First-principles data

Crystal  Space group  Functional  Remark  Result
NaLi3H8N4  C2  PBEsol  -  unit cell volume (32 atoms) 282.6 Å³
GaLiO6Ti2  C2/m  r2SCAN  -  cell volume V 203.2 Å³; number of formula units Z 2
ordered HgS0.5Se0.5  P3m1  Stillinger-Weber (force field)  -  cell volume V (8 atoms) 212.5 Å³; volume per atom 26.57 Å³
CaCd4Ge8Mg3N16  P1  HSE06+D3  -  volume of the unit cell (32 atoms) 394.6 Å³
Br5CuFr2  P4/mmm  HSE06  doubtful: it relaxed to a cell whose proportions differ from the given one's by over 8%  volume of the conventional unit cell (8 atoms) 328.9 Å³
Sc2Ge2S5  P-3m1  LDA  -  unit-cell volume (9 atoms) 174.4 Å³; volume per atom 19.38 Å³
NbReSi  P-62m  PBEsol  -  unit cell volume (9 atoms) 132.0 Å³
CGe6Pb5  Pm  HSE06  -  cell volume 302.1 Å³; number of formula units Z 1; volume per atom 25.17 Å³
La5LiS8  I-4  PET-OMat-S+D3(BJ) (machine-learned potential)  -  volume of the unit cell 634.3 Å³; number of formula units Z 2; volume per atom 22.65 Å³
CsCuPSeTe2  P2_1/c  r2SCAN  -  unit cell volume 805.4 Å³; number of atoms in the cell 24; volume per atom 33.56 Å³
NbIrRhPt  Pmmm  r2SCAN  -  unit-cell volume 59.77 Å³; number of atoms in the cell 4; volume per atom 14.94 Å³
famatinite-type Cu3SbSe4  -  r2SCAN  -  unit-cell volume (16 atoms) 362.1 Å³; volume per atom 22.63 Å³
Se4SnTa2  R3m  PBE  -  volume of the unit cell (hexagonal axes, 21 atoms) 501.7 Å³; volume per atom 23.89 Å³
FeSbO4  P21/c  r2SCAN+U  -  unit cell volume 133.6 Å³; number of formula units Z 2; volume per atom 11.13 Å³
AgAu2Ca  Pmmn  r2SCAN  -  conventional cell volume (Z = 2) 161.4 Å³
Hg3MgS4  R3m  PET-MAD-S 1.6 (machine-learned potential)  -  conventional cell volume (hexagonal axes) 606.3 Å³; number of formula units Z 3